Calculated properties

Formula	Symmetry	Theory	Remark	Net magnetic moment per formula unit [μB]
Na₂O₁₂Pb₂S₃	#199	r2SCAN	-	0.00
MnO₁₂Ru₂Sr₆	#12	r2SCAN	another spin order may be lower	9.01
B2 RuAl	Pm-3m	B3LYP	-	0.00
In₁₅NiS₁₆Te₈	#8	HSEsol	the magnetic order is undecided	0.00
Cl₄Fr₂I₂Mn	#139	PBEsol	another spin order may be lower	3.00
Ni₄ScSi₂	#136	r2SCAN	-	0.00
AgRh₃Zr₈	#123	r2SCAN	-	0.00
Bi₂Li₃Pr	#164	PBEsol	other calculations of this phase find no net moment	2.05
B₆W	#176	r2SCAN	-	0.00
Cs2MgPu2Se6	C2/m	r2SCAN+rVV10	-	8.00
AlCo₃Fe₅Nb₃	#156	r2SCAN	-	13.87
Co2NbSi	Cmc21	r2SCAN	the magnetic order is undecided	1.81
SnTe₂	#164	r2SCAN	-	0.00
BaLaCuSe3	Cmcm	PBE	-	0.00
γ-CuBr	F-43m	r2SCAN+D4	-	0.00
Sc₅Te₃	#193	r2SCAN	-	0.00